{"compound": "MnH2I2", "space_group": "C2/m", "method": "r²SCAN+U+rVV10", "local magnetic moment on Mn [μ_B]": 4.63, "local magnetic moment on I [μ_B]": 0.06}
{"compound": "PdCs2As", "space_group": "Cmcm", "method": "r²SCAN+rVV10", "local magnetic moment on Pd [μ_B]": 0.17, "local magnetic moment on As [μ_B]": 0.13}
{"compound": "L21 VRu2Ge", "method": "r²SCAN", "local magnetic moment on Ru [μ_B]": -0.08, "local magnetic moment on V [μ_B]": 1.04}
{"compound": "PuCrTlO6", "space_group": "P-31c", "method": "r²SCAN", "local magnetic moment on Cr [μ_B]": 2.14, "local magnetic moment on Pu [μ_B]": 2.40, "local magnetic moment on O [μ_B]": -0.08}
{"compound": "V2Ni8Rh", "space_group": "C2/m", "method": "r²SCAN", "local magnetic moment on V [μ_B]": -0.24, "local magnetic moment on Rh [μ_B]": 0.23}
{"compound": "PuCa2NaF8", "space_group": "I4/mmm", "method": "r²SCAN", "local magnetic moment on Pu [μ_B]": 4.45}
{"compound": "PaRh2Li3S6", "space_group": "C2/m", "method": "r²SCAN", "local magnetic moment on Rh [μ_B]": 0.51, "local magnetic moment on Pa [μ_B]": 0.43}
{"compound": "CaSr5", "space_group": "Pmmn", "method": "r²SCAN", "local magnetic moment on Ca [μ_B]": 0.06}
{"compound": "NpP4S12", "space_group": "I41/a", "method": "r²SCAN", "local magnetic moment on Np [μ_B]": 2.97}
{"compound": "LaVS3", "space_group": "Pnma", "method": "r²SCAN", "local magnetic moment on V [μ_B]": 1.68}
{"compound": "TiCeGe", "space_group": "I4/mmm", "method": "r²SCAN", "local magnetic moment on Ce [μ_B]": 1.16, "local magnetic moment on Ti [μ_B]": 1.08, "local magnetic moment on Ge [μ_B]": -0.10}
{"compound": "U2LaRb3S6", "space_group": "C2/m", "method": "r²SCAN+rVV10", "local magnetic moment on La [μ_B]": 0.05, "local magnetic moment on U [μ_B]": 2.58}